We ran DFT (r2SCAN) on NiMn3Mo2N6 (#160) and found that its unit-cell volume (hexagonal axes, 36 atoms) is 344.9 Å³. We ran DFT (PBEsol) on Zr3Ti3C2N4 (#8) and found that its unit-cell volume is 260.5 Å³ and its number of formula units Z is 2. When Sc6Pd7Al16 (#225) is calculated with DFT (r2SCAN), the unit-cell volume (Z = 4) is 1911 Å³. We ran DFT (r2SCAN) on CuPdAl2O4 (#166) and found that its unit-cell volume (hexagonal axes) is 243.1 Å³, its number of atoms in the cell is 24 and its volume per atom is 10.13 Å³. When BiGa2AsO6 (#146) is calculated with DFT (r2SCAN), the unit-cell volume (hexagonal axes, Z = 3) is 427.8 Å³. We ran PET-OMAD-S (machine-learned potential) on rhombohedral Sb (R-3m) and found that its unit-cell volume (hexagonal axes, 6 atoms) is 178.6 Å³ and its volume per atom is 29.77 Å³. We ran DFT (r2SCAN) on Ti7V2Sn2C8 (P-3m1) and found that its unit-cell volume (Z = 1) is 221.9 Å³. When NaCl-type AgCl is calculated with DFT (PBE), the unit-cell volume (8 atoms) is 176.1 Å³ and the volume per atom is 22.02 Å³. When Sc2Mg3Ru (P4/mmm) is calculated with DFT (r2SCAN), the unit-cell volume (6 atoms) is 125.7 Å³ and the volume per atom is 20.95 Å³. When Fr4CaP2 (R-3m) is calculated with DFT (PBEsol), the unit-cell volume (hexagonal axes) is 1049 Å³ and the number of formula units Z is 3. When h-HoMnO3 is calculated with vdW-DF2, the unit-cell volume (Z = 6) is 393.3 Å³. We ran GFN1-xTB (tight binding) on 2H-AlP and found that its unit-cell volume is 86.01 Å³ and its number of atoms in the cell is 4. We ran vdW-DF-C09 on Zr2Ga (#194) and found that its unit-cell volume (Z = 2) is 116.9 Å³. When WCo2Cu (I4/mmm) is calculated with r²SCAN+rVV10, the unit-cell volume (8 atoms) is 92.42 Å³. When Ag2GaScS4 (#82) is calculated with PET-OMAD-S (machine-learned potential), the unit-cell volume (Z = 2) is 353.2 Å³. When Bi4Se5 (#164) is calculated with r²SCAN+rVV10, the unit-cell volume is 258.7 Å³ and the number of formula units Z is 1. When Cs2PbCuF6 (#139) is calculated with r²SCAN+U, the unit-cell volume is 365.8 Å³ and the number of formula units Z is 2. When CaCu2O4 (I41/a) is calculated with DFT (r2SCAN), the unit-cell volume (28 atoms) is 308.0 Å³. We ran PBE0 on SrMnHf7O16 (#1) and found that its unit-cell volume is 308.0 Å³ and its number of formula units Z is 1. We ran r²SCAN+rVV10 on LiCuIn2Te4 (I-4) and found that its unit-cell volume (Z = 2) is 497.1 Å³ and its volume per atom is 31.07 Å³. When CsLi2SeCl (#107) is calculated with DFT-LDA, the unit-cell volume is 233.9 Å³ and the number of atoms in the cell is 10. We ran DFT (PBEsol) on Mg2Zn3CdSe2Te4 (C2) and found that its unit-cell volume (24 atoms) is 682.7 Å³. When PbCu3Cr4O12 (#148) is calculated with PBE+U, the unit-cell volume (hexagonal axes) is 617.4 Å³ and the number of atoms in the cell is 60. When V3Pt (#223) is calculated with PET-MAD-S 1.6 (machine-learned potential), the unit-cell volume is 110.0 Å³ and the number of atoms in the cell is 8.